{"formula": "Na₂HgO₂(001)/Cu₂MgSiSe₄(110) interface", "xc": "r2SCAN+rVV10 with HSE06 band edges", "valence-band offset (Na₂HgO₂ minus Cu₂MgSiSe₄) [eV]": -0.71, "conduction-band offset (Na₂HgO₂ minus Cu₂MgSiSe₄) [eV]": -0.04}
{"formula": "P63/mmc BN(0001) on P21/c HfO2(10-1)", "xc": "r2SCAN+rVV10 with HSE06 band edges", "valence-band offset (BN minus HfO₂) [eV]": 1.19, "conduction-band offset (BN minus HfO₂) [eV]": 1.04}
{"formula": "Fm-3m SrTe(100) on R-3m Ba3As2O8(01-12)", "xc": "r2SCAN+rVV10 with HSE06 band edges", "valence-band offset (SrTe minus Ba₃As₂O₈) [eV]": 3.52, "conduction-band offset (SrTe minus Ba₃As₂O₈) [eV]": -0.554}
{"formula": "NaLuS₂(0001)/YOF(0001) interface", "xc": "r2SCAN+rVV10 with HSE06 band edges", "valence-band offset (NaLuS₂ minus YOF) [eV]": 3.09, "conduction-band offset (NaLuS₂ minus YOF) [eV]": -0.323}